DFT results

MoP (space group P-6m2, #187)
functional: PBEsol+DMFT
maximum long-time d-shell magnetic moment in the paramagnetic phase: 0.083 μ_B
instantaneous d-shell moment (maximum over sites): 1.716 μ_B
quasiparticle mass renormalisation: 1.089

Ag₇Au₃ (space group C2/m, #12)
functional: r2SCAN
Debye temperature from elastic constants: 200.1 K

Sc₅C(01-12) surface (space group R-3m, #166)
functional: r2SCAN
surface energy per unit area: 1.39 J/m²

chalcopyrite ZnSnP2 (space group I-42d), temperature: 300, bands: hse06, doping: 20
functional: Boltzmann transport with scattering in proportion to the density of states (r2SCAN's bands fitted to HSE06's, with spin-orbit coupling)
n-type Seebeck coefficient S (n = 10²⁰ cm⁻³, T = 300 K, scattering rate ∝ DOS): 56 uV/K
thermoelectric power for 10²⁰ holes/cm³ at 300 K in the DOS scattering model: 82 uV/K